Task: estimate the HSE06 result for Gd3 O6 Sc1 (R-3).
Answer: calculated smallest direct gap 5.94 eV

Q: What does r2SCAN give for Gd5 I3 O10 Te2 (C2/m)?
A: The Gd-projected spin moment magnitude from a calculation with spin-orbit coupling is 6.82 Bohr magnetons.

Q: What does r2SCAN give for YMn3Ge2 (P63/mmc)?
A: The site-projected magnetic moment of Y is -0.08 Bohr magnetons and the site-projected magnetic moment of Ge is -0.08 Bohr magnetons.

Q: What does r2SCAN give for Au2 Bi1 Ga1 (C2/m)?
A: The main component V_zz of the EFG tensor at Ga is 6.60 ×10²¹ V/m², the Ga-site field-gradient asymmetry parameter is 0.87, the abs(C_Q) for Ga is 27.3 MHz, the max. NQR freq. (Ga) is 15.3 MHz, the main component V_zz of the EFG tensor at Bi is 9.55 ×10²¹ V/m² and the Bi-site field-gradient asymmetry parameter is 0.62.

Q: What does r2SCAN+rVV10 give for CdBr2 on phosphorene?
A: The interfacial binding energy (E_b) is 12.7 meV/Å², the interlayer spacing is 3.57 Å and the interface dipole energy is -0.0782 eV.

Task: estimate the revTPSS result for InAl3Sb2P2 (P3m1).
Answer: mean atomic volume 26 Å³/atom

Task: estimate the r2SCAN+U result for Cu1 Ir1 Ni2 O6 (R3) (remark: metallic, and in good metals electrons carry most of the heat).
Answer: Pugh's ratio B/G 2.59, longitudinal wave velocity 6.00 km s⁻¹, shear wave velocity 3.03 km s⁻¹, Debye sound velocity v_D 3.40 km s⁻¹, Θ_D 470 K and κ_L,min 1.4 W m-1 K-1

Q: What does r2SCAN give for As1 Hf1 P1 (P4/nmm)?
A: The elastic stiffness C11 is 215 GPa, the elastic stiffness C12 is 89.4 GPa, the elastic stiffness C13 is 71.7 GPa, the elastic stiffness C33 is 262 GPa, the elastic stiffness C44 is 30.9 GPa and the elastic stiffness C66 is 101 GPa.

Q: What does SevenNet-l3i5 (machine-learned potential) give for Br5 Cs2 I1 Zr1 (I4mm)?
A: The lowest zone-center optical phonon frequency (negative if imaginary) is 19.99 cm-1.

Q: What does r2SCAN+rVV10 give for Br8 In3 K3 Mg1 (R-3m)?
A: The electron density-of-states effective mass is 2.5 mₑ, the effective density of states at the conduction band edge at 300 K is 9.8e+19 cm^-3, the CB1–CB2 separation is 0.00 eV, the effective mass (holes) is 1.4 mₑ, the valence band DOS mass is 1.8 mₑ and the N_V (300 K) is 6.1e+19 cm^-3.

Q: What does HSE06 give for WSn4S8Se2 (P3m1)?
A: The calculated VBM–CBM gap is 0.0 eV.

Task: estimate the optB88-vdW result for a neutral Cu vacancy (V_Cu) in Cu1 Ni4 Sc1 (F-43m) (24 atoms per supercell).
Answer: density of states within about 0.4 eV of the Fermi energy 0.940 states/eV per atom

Task: estimate the r2SCAN result for Cu2 Mg1 S2 (P-3m1).
Answer: calculated VBM–CBM gap 1.4 eV

Q: What does MACE-MPA-0+D3(BJ) (machine-learned potential) give for Ba2 K1 O1 Sb1 (P4/mmm)?
A: The ΔH_f is -1.6 eV atom⁻¹.

Task: estimate the r2SCAN result for μ-Nb6Co7 (R-3m).
Answer: ΔH_f -0.1 eV atom⁻¹

Task: estimate the HSE06 result for Sn incorporated on the La site (Sn_La) in non-crystalline La2O3 (⟨…⟩ over sites) (remark: this method failed its lab check; a learned potential made the glass).
Answer: E(+/0) - E_VBM 3.53 eV, E_CBM - E(+/0) 1.23 eV, E(0/−) - E_VBM 2.15 eV, E_CBM - E(0/−) 2.61 eV, E(+/−) - E_VBM 2.84 eV and E_CBM - E(+/−) 1.92 eV

Task: estimate the HSE06 result for Bi1 Mn2 Na3 O6 (C2) ((001) in-plane biaxial strain of +2.25%).
Answer: calculated VBM–CBM gap 2.3 eV

Q: What does LDA give for As1 Hf4 S1 Si2 (P-6m2)?
A: The ΔH_f is -1.0 eV atom⁻¹.

Q: What does r2SCAN give for Eu1 Na1 O12 P4 (P2_1/c)?
A: The mean Bader charge on sodium atoms is 0.91 e, the mean Bader charge on europium atoms is 2.31 e, the mean Bader charge on phosphorus atoms is 3.88 e and the mean Bader charge on oxygen atoms is -1.56 e.

Q: What does r2SCAN with HSE06 band edges give for a Ca vacancy (V_Ca) in Ca2 O4 Zr1 (Pbam) (remark: further charges may be stable)?
A: The number of unpaired electrons per defect of charge +2 is 0.00, the number of unpaired electrons per defect of charge -1 is 1 and the number of unpaired electrons per defect of charge -2 is 0.00.

Task: estimate the HSE06 + spin-orbit coupling result for hole carriers in elpasolite Cs2LiYCl6.
Answer: highest power factor normalised by the relaxation time at 300 K 26 ×10¹⁰ W/(m K² s), highest power factor normalised by the relaxation time at 600 K 43 ×10¹⁰ W/(m K² s) and highest power factor normalised by the relaxation time at 900 K 52 ×10¹⁰ W/(m K² s)

Task: estimate the r2SCAN+DMFT at 600 K with no U on the anions result for N5 Ti6 (C2/m).
Answer: DMFT optical spectral weight below 0.5 eV relative to band theory 100 %, DMFT luminous transmittance of a 10 nm thick film 30.8 %, α_sol (flat metal surface, DMFT) 33 %, α(633 nm) from DMFT 80.7 per μm, DMFT reflectance at 633 nm 69 % and calculated paramagnetic-state gap in the dynamical mean-field theory calculation of optical properties 0.0 eV

Task: estimate the r2SCAN, with independent particles result for B2 C1 Dy1 Ni2 (I4/mmm).
Answer: imaginary refractive index k of the film at 193 nm 1.45 and n_film(193 nm) 1.78

Task: estimate the r2SCAN+rVV10 result for Al2 Se5 (C2/m).
Answer: Pugh's ratio B/G 1.50, longitudinal wave velocity 3.17 km s⁻¹, shear wave velocity 1.88 km s⁻¹, Debye sound velocity v_D 2.09 km s⁻¹, Θ_D 213 K and κ_L,min 0.45 W m-1 K-1

Q: What does r2SCAN give for La4 N2 Si1 (Cmcm)?
A: The ΔH_f is -1.1 eV atom⁻¹.

Q: What does MEAM (force field) give for Fe3 Mn1 (Fm-3m)?
A: The mean atomic volume is 12 Å³/atom.

Q: What does r2SCAN give for Al1 Ba1 F1 O4 Sr2 (I4/mcm)?
A: The ε(0) is 13.

Task: estimate the r2SCAN result for Ba2 O6 Ru1 Th1 (C2/m).
Answer: mean Ru spin magnetic moment including the spin polarization it induces 1.93 Bohr magnetons

Q: What does HSE06 give for Nb10 Pb1 Sn1 (C2/m)?
A: The density of states within about 0.4 eV of the Fermi energy is 0.618 states/eV per atom.

Task: estimate the r2SCAN result for Mg2 O4 Si1 (Cmc2_1).
Answer: elastic stiffness C11 486 GPa, elastic stiffness C12 32.8 GPa, elastic stiffness C13 83.6 GPa, elastic stiffness C22 360 GPa, elastic stiffness C23 129 GPa and elastic stiffness C33 387 GPa

Q: What does r2SCAN give for Zr incorporated on the Hf sublattice adjacent to a Hf vacancy (Zr_Hf–V_Hf) in baddeleyite-type HfO2 (remark: the host may rearrange around Zr_Hf–v_Hf(-1); the host may rearrange around v_Hf(-1))?
A: The pair binding energy (Zr_Hf^0 + V_Hf^- ⇌ (Zr_Hf-V_Hf)^-, positive = bound) is 0.09 eV.

Q: What does r2SCAN give for orthorhombic perovskite BaPbO3 (remark: has imaginary modes)?
A: The min. phonon freq. (imag. as negative) is -33 cm-1.